First-principles data

A native O interstitial in clinopyroxene magnesium metagermanate (C2/c) (in the growth environment that most promotes this defect) was studied in r²SCAN with HSE06 band edges (remark: further charges may be stable), where its defect formation energy of the +2 charge state for EF at the valence band edge equals 3.30 eV, its defect formation energy of the +1 charge state for EF at the valence band edge equals 2.81 eV, its defect formation energy of the 0 charge state for EF at the valence band edge equals 3.65 eV, its defect formation energy of the -1 charge state for EF at the valence band edge equals 6.49 eV and its defect formation energy of the -2 charge state for EF at the valence band edge equals 9.20 eV. Te vacancy in BaTeS3 (Pnma) (in the growth that favours it most) was studied in r²SCAN+rVV10 with HSE06 band edges, where its defect formation energy of the -4 charge state for EF at the valence band edge equals 8.85 eV. A Ni-for-In substitution in delafossite silver indium oxide (μi fixed by the host's decomposition phases) was studied in r²SCAN with HSE06 band edges, where its defect formation energy of the +1 charge state for EF at the valence band edge equals -0.06 eV, its defect formation energy of the 0 charge state for EF at the valence band edge equals 0.68 eV and its defect formation energy of the -1 charge state for EF at the valence band edge equals 1.89 eV. A N-for-Te substitution in tetragonal Ag1 Cu1 Ga1 In1 Te4 (I-4) (in the growth environment that most promotes this defect) was studied in r²SCAN+rVV10 with HSE06 band edges, where its defect formation energy of the 0 charge state for EF at the valence band edge equals 3.04 eV and its defect formation energy of the -1 charge state for EF at the valence band edge equals 3.07 eV. Within r²SCAN with HSE06 band edges, a Se vacancy defect in monoclinic Cu1 Se2 Y1 (P2/m) (Wyckoff position 2n (0.26, 0.5, 0.17), chemical-potential limit that minimizes the defect formation energy) is found to have a defect formation energy of the +2 charge state for EF at the valence band edge of 1.79 eV, a defect formation energy of the +1 charge state for EF at the valence band edge of 2.70 eV, a defect formation energy of the 0 charge state for EF at the valence band edge of 3.38 eV, a defect formation energy of the -1 charge state for EF at the valence band edge of 5.15 eV and a defect formation energy of the -2 charge state for EF at the valence band edge of 7.18 eV. A H interstitial in orthorhombic Ga1 La1 O1 S2 (Pbcm) (in the growth environment that most promotes this defect) was studied in r²SCAN with HSE06 band edges, where its defect formation energy of the +1 charge state for EF at the valence band edge equals 0.25 eV, its defect formation energy of the 0 charge state for EF at the valence band edge equals 2.88 eV and its defect formation energy of the -1 charge state for EF at the valence band edge equals 4.19 eV. Within r²SCAN+rVV10 with HSE06 band edges, a Se antisite on the S site in monoclinic Ge1 Pd1 S2 Se1 (C2/m) (Wyckoff 4i, x = 0.13, y = 0, z = 0.96, growth conditions giving the defect its lowest formation energy) is found to have a defect formation energy of the 0 charge state for EF at the valence band edge of -0.07 eV. A Si-for-Al substitution in delafossite silver aluminate (R-3m) (μi fixed by the host's decomposition phases) was studied in r²SCAN with HSE06 band edges (remark: further charges may be stable), where its defect formation energy of the 0 charge state for EF at the valence band edge equals 2.57 eV. A H interstitial in monoclinic Bi1 Ga1 Te1 (Cm) (in the growth environment that most promotes this defect) was studied in r²SCAN+rVV10 with HSE06 band edges, where its defect formation energy of the +1 charge state for EF at the valence band edge equals 0.75 eV, its defect formation energy of the 0 charge state for EF at the valence band edge equals 1.98 eV and its defect formation energy of the -1 charge state for EF at the valence band edge equals 2.34 eV. Within r²SCAN with HSE06 band edges, O on N's site in ScAl3N4 (Cm) (site 2a at 0.56 0 0.25, in the growth that favours it most) (remark: further charges may be stable) is found to have a defect formation energy of the +1 charge state for EF at the valence band edge of -2.98 eV and a defect formation energy of the -1 charge state for EF at the valence band edge of 6.14 eV. Within r²SCAN with HSE06 band edges, a Mg-for-La substitution in monoclinic Al1 La2 O6 Sc1 (P2_1/c) (in the growth environment that most promotes this defect) is found to have a defect formation energy of the +1 charge state for EF at the valence band edge of 2.07 eV, a defect formation energy of the 0 charge state for EF at the valence band edge of 2.81 eV and a defect formation energy of the -1 charge state for EF at the valence band edge of 3.64 eV. Within r²SCAN with HSE06 band edges, a native O interstitial in triclinic Hf3 O12 Y4 (P-1) (in the growth environment that most promotes this defect) is found to have a defect formation energy of the +2 charge state for EF at the valence band edge of 0.92 eV, a defect formation energy of the +1 charge state for EF at the valence band edge of 1.33 eV, a defect formation energy of the 0 charge state for EF at the valence band edge of 2.33 eV, a defect formation energy of the -1 charge state for EF at the valence band edge of 4.29 eV and a defect formation energy of the -2 charge state for EF at the valence band edge of 5.70 eV. Within r²SCAN with HSE06 band edges, Y on Ca's site in Ca2PdO4 (Pbam) (in equilibrium with the phases into which the crystal would decompose) (remark: further charges may be stable) is found to have a defect formation energy of the +1 charge state for EF at the valence band edge of -1.08 eV and a defect formation energy of the 0 charge state for EF at the valence band edge of 0.63 eV. Within r²SCAN with HSE06 band edges, a Br-for-Te substitution in tetragonal F2 Sr2 Te1 (I4/mmm) (in the growth environment that most promotes this defect) (remark: further charges may be stable) is found to have a defect formation energy of the +1 charge state for EF at the valence band edge of -2.10 eV and a defect formation energy of the 0 charge state for EF at the valence band edge of 0.88 eV. A Zn vacancy defect in cubic Ba1 O12 Sn4 Zn3 (Im-3) (in the growth environment that most promotes this defect) was studied in r²SCAN with HSE06 band edges, where its defect formation energy of the +2 charge state for EF at the valence band edge equals 2.37 eV, its defect formation energy of the -1 charge state for EF at the valence band edge equals 5.52 eV and its defect formation energy of the -2 charge state for EF at the valence band edge equals 6.79 eV. Within r²SCAN+rVV10 with HSE06 band edges, interstitial F in SnB2O3F2 (P31m) (in the growth that favours it most) is found to have a defect formation energy of the +1 charge state for EF at the valence band edge of 0.03 eV, a defect formation energy of the 0 charge state for EF at the valence band edge of 2.18 eV and a defect formation energy of the -1 charge state for EF at the valence band edge of 4.02 eV. An Al-for-Ti substitution in trigonal Ca1 O6 Te1 Ti1 (P312) (in the growth environment that most promotes this defect) was studied in r²SCAN with HSE06 band edges, where its defect formation energy of the -1 charge state for EF at the valence band edge equals 2.86 eV. Within r²SCAN+rVV10 with HSE06 band edges, Cl on O's site in PdSe2O5 (C2/c) (site 8f at 0.13 0.23 0.13, in equilibrium with the phases into which the crystal would decompose) is found to have a defect formation energy of the +1 charge state for EF at the valence band edge of 0.49 eV, a defect formation energy of the 0 charge state for EF at the valence band edge of 2.25 eV and a defect formation energy of the -1 charge state for EF at the valence band edge of 4.53 eV. Within r²SCAN with HSE06 band edges, a Cl-for-O substitution in triclinic Mo1 O12 Se3 Y2 (P-1) (Wyckoff 2i, x = 0.21, y = 0.17, z = 0.95, growth conditions giving the defect its lowest formation energy) is found to have a defect formation energy of the +1 charge state for EF at the valence band edge of -0.04 eV, a defect formation energy of the 0 charge state for EF at the valence band edge of 2.50 eV and a defect formation energy of the -1 charge state for EF at the valence band edge of 6.73 eV. Within r²SCAN with HSE06 band edges, a Zr vacancy defect in monoclinic zirconia (in the growth environment that most promotes this defect) is found to have a defect formation energy of the +3 charge state for EF at the valence band edge of 4.06 eV, a defect formation energy of the +1 charge state for EF at the valence band edge of 5.24 eV, a defect formation energy of the 0 charge state for EF at the valence band edge of 6.17 eV, a defect formation energy of the -1 charge state for EF at the valence band edge of 8.03 eV and a defect formation energy of the -4 charge state for EF at the valence band edge of 13.70 eV. Within r²SCAN with HSE06 band edges, a native N interstitial in β-tantalum oxynitride (P2_1/c) (in the growth environment that most promotes this defect) (remark: further charges may be stable) is found to have a defect formation energy of the -3 charge state for EF at the valence band edge of 12.82 eV. Cl on S's site in AgScP2S6 (P-31c) (in the growth that favours it most) was studied in r²SCAN+rVV10 with HSE06 band edges, where its defect formation energy of the +1 charge state for EF at the valence band edge equals 0.03 eV, its defect formation energy of the 0 charge state for EF at the valence band edge equals 1.51 eV and its defect formation energy of the -1 charge state for EF at the valence band edge equals 3.14 eV. Within r²SCAN with HSE06 band edges, interstitial In in LaInS3 (Pnma) (in the growth that favours it most) (remark: further charges may be stable) is found to have a defect formation energy of the +3 charge state for EF at the valence band edge of -0.23 eV and a defect formation energy of the +1 charge state for EF at the valence band edge of 1.99 eV. Within r²SCAN with HSE06 band edges, N on P's site in BaP10 (Cmc21) (site 4a at 0 0.19 0.58, in the growth that favours it most) is found to have a defect formation energy of the +2 charge state for EF at the valence band edge of 1.90 eV, a defect formation energy of the +1 charge state for EF at the valence band edge of 1.46 eV, a defect formation energy of the 0 charge state for EF at the valence band edge of 1.25 eV and a defect formation energy of the -2 charge state for EF at the valence band edge of 5.95 eV. F on O's site in Rb2WO4 (C2/m) (site 4i at 0.41 0 0.65, in the growth that favours it most) was studied in r²SCAN with HSE06 band edges, where its defect formation energy of the +1 charge state for EF at the valence band edge equals -2.23 eV, its defect formation energy of the 0 charge state for EF at the valence band edge equals 1.69 eV and its defect formation energy of the -1 charge state for EF at the valence band edge equals 6.98 eV. Within r²SCAN with HSE06 band edges, a C-for-Sb substitution in alpha-magnesium silver antimonide (in the growth environment that most promotes this defect) is found to have a defect formation energy of the 0 charge state for EF at the valence band edge of 4.08 eV and a defect formation energy of the -1 charge state for EF at the valence band edge of 4.08 eV. Within r²SCAN+rVV10 with HSE06 band edges, interstitial Zn in 2H-WS2 (P63/mmc) (in the growth that favours it most) (remark: further charges may be stable) is found to have a defect formation energy of the +2 charge state for EF at the valence band edge of 1.27 eV, a defect formation energy of the +1 charge state for EF at the valence band edge of 1.77 eV and a defect formation energy of the 0 charge state for EF at the valence band edge of 2.63 eV. A N vacancy defect in tetragonal Hf2 N2 O1 (I4/mmm) (in the growth environment that most promotes this defect) was studied in r²SCAN with HSE06 band edges (remark: further charges may be stable), where its defect formation energy of the +3 charge state for EF at the valence band edge equals -1.47 eV and its defect formation energy of the 0 charge state for EF at the valence band edge equals 3.18 eV. Within r²SCAN with HSE06 band edges, interstitial Li in KBH4 (P42/nmc) (in equilibrium with the phases into which the crystal would decompose) (remark: further charges may be stable) is found to have a defect formation energy of the +1 charge state for EF at the valence band edge of -4.05 eV. Within r²SCAN with HSE06 band edges, a native S interstitial in monoclinic Ag2 S3 Te1 (Cc) (in the growth environment that most promotes this defect) is found to have a defect formation energy of the +2 charge state for EF at the valence band edge of 0.20 eV, a defect formation energy of the +1 charge state for EF at the valence band edge of 0.38 eV, a defect formation energy of the 0 charge state for EF at the valence band edge of 1.15 eV, a defect formation energy of the -1 charge state for EF at the valence band edge of 2.68 eV and a defect formation energy of the -2 charge state for EF at the valence band edge of 4.87 eV. Within r²SCAN+rVV10 with HSE06 band edges, a Te vacancy defect in monoclinic Ag2 Al2 Se1 Te3 (C2) (Wyckoff position 2a at (0, 0.71, 0), chemical potentials most favourable to the defect) is found to have a defect formation energy of the +2 charge state for EF at the valence band edge of 1.55 eV, a defect formation energy of the +1 charge state for EF at the valence band edge of 2.54 eV, a defect formation energy of the 0 charge state for EF at the valence band edge of 2.28 eV, a defect formation energy of the -1 charge state for EF at the valence band edge of 3.60 eV and a defect formation energy of the -2 charge state for EF at the valence band edge of 5.21 eV. A S vacancy defect in triclinic S3 Sb8 Se9 (P-1) (Wyckoff 2i, x = 0.18, y = 0.94, z = 0.12, growth conditions giving the defect its lowest formation energy) was studied in r²SCAN+rVV10 with HSE06 band edges (remark: further charges may be stable), where its defect formation energy of the +2 charge state for EF at the valence band edge equals -0.57 eV, its defect formation energy of the +1 charge state for EF at the valence band edge equals 0.34 eV, its defect formation energy of the 0 charge state for EF at the valence band edge equals 1.13 eV, its defect formation energy of the -1 charge state for EF at the valence band edge equals 2.21 eV and its defect formation energy of the -2 charge state for EF at the valence band edge equals 3.20 eV.